DFT results

Within DFT (r2SCAN), La6Sn3O2 [I4/mmm] is found to have an O-site Vzz of -0.36 ×10²¹ V/m², an asymmetry parameter of the electric field gradient at O of 0.00, a modulus of the oxygen nuclear quadrupole coupling e²Qq/h of 0.226 MHz and a highest O NQR frequency of 0.068 MHz.
Within DFT (r2SCAN), LaPd4Zn8 [I4/mmm] is found to have a La-site Vzz of 9.08 ×10²¹ V/m², an asymmetry parameter of the electric field gradient at La of 0.00, a modulus of the lanthanum nuclear quadrupole coupling e²Qq/h of 45.2 MHz, a highest La NQR frequency of 9.69 MHz, a Pd-site Vzz of -7.26 ×10²¹ V/m² and an asymmetry parameter of the electric field gradient at Pd of 0.13.
NaTe6 [C2/c] was studied in r2SCAN+rVV10, where its Na-site Vzz equals -0.46 ×10²¹ V/m², its asymmetry parameter of the electric field gradient at Na equals 0.11, its modulus of the sodium nuclear quadrupole coupling e²Qq/h equals 1.17 MHz and its highest Na NQR frequency equals 0.585 MHz.
Within DFT (r2SCAN), YMn4Fe8 [I4/mmm] is found to have an Y-site Vzz of 4.59 ×10²¹ V/m², an asymmetry parameter of the electric field gradient at Y of 0.00, a Mn-site Vzz of 4.71 ×10²¹ V/m², an asymmetry parameter of the electric field gradient at Mn of 0.20, a modulus of the manganese nuclear quadrupole coupling e²Qq/h of 37.6 MHz and a highest Mn NQR frequency of 11.2 MHz.
Ca2LaGeS4Cl3 [Cmc21] was studied in DFT (r2SCAN), where its Ca-site Vzz equals -1.34 ×10²¹ V/m², its asymmetry parameter of the electric field gradient at Ca equals 0.58, its modulus of the calcium nuclear quadrupole coupling e²Qq/h equals 1.32 MHz, its highest Ca NQR frequency equals 0.273 MHz, its La-site Vzz equals -7.48 ×10²¹ V/m² and its asymmetry parameter of the electric field gradient at La equals 0.13.
Ti2SbN [P63/mmc] was studied in DFT (r2SCAN), where its Ti-site Vzz equals 1.48 ×10²¹ V/m², its asymmetry parameter of the electric field gradient at Ti equals 0.00, its modulus of the titanium nuclear quadrupole coupling e²Qq/h equals 8.86 MHz, its highest Ti NQR frequency equals 1.90 MHz, its Sb-site Vzz equals -21.8 ×10²¹ V/m² and its asymmetry parameter of the electric field gradient at Sb equals 0.00.
Within r2SCAN+rVV10, KZn2Cl5 [P21/m] is found to have a K-site Vzz of -1.32 ×10²¹ V/m², an asymmetry parameter of the electric field gradient at K of 0.88, a modulus of the potassium nuclear quadrupole coupling e²Qq/h of 1.92 MHz, a highest K NQR frequency of 1.08 MHz, a Zn-site Vzz of -5.41 ×10²¹ V/m² and an asymmetry parameter of the electric field gradient at Zn of 0.53.
Fe4Ni15Cu [P4/mmm] was studied in DFT (r2SCAN), where its Cu-site Vzz equals 0.22 ×10²¹ V/m², its asymmetry parameter of the electric field gradient at Cu equals 0.00, its modulus of the copper nuclear quadrupole coupling e²Qq/h equals 1.17 MHz and its highest Cu NQR frequency equals 0.583 MHz.